First-principles data

monoclinic CsCr<sub>5</sub>S<sub>8</sub> (C2/m, #12) was studied in r2SCAN meta-GGA, where its B<sub>0</sub> equals 64 GPa.

Within r2SCAN meta-GGA, tetragonal Ba<sub>3</sub>Gd<sub>2</sub>O<sub>7</sub> (I4/mmm, #139) is found to have a B<sub>0</sub> of 95 GPa.

Within PET-OMat-S (machine-learned potential), tetragonal TaWRu<sub>4</sub>Rh<sub>2</sub> (P4/mmm, #123) is found to have a B<sub>0</sub> of 272 GPa.

tetragonal ScCuMnGe<sub>2</sub> (I-4m2, #119) was studied in DFT (PBEsol), where its B<sub>0</sub> equals 112 GPa.

monoclinic Ag<sub>2</sub>GaCrO<sub>4</sub> (P2/m, #10) was studied in r2SCAN+U, where its B<sub>0</sub> equals 161 GPa.

Within r2SCAN meta-GGA, La3NiGe2 (Pnma) is found to have a B<sub>0</sub> of 56 GPa.

Pt6Ga8Al (R-3) was studied in r2SCAN meta-GGA, where its B<sub>0</sub> equals 154 GPa.

orthorhombic Zr<sub>3</sub>Pd<sub>4</sub>Si<sub>4</sub> (Immm, #71) was studied in r2SCAN meta-GGA, where its B<sub>0</sub> equals 174 GPa.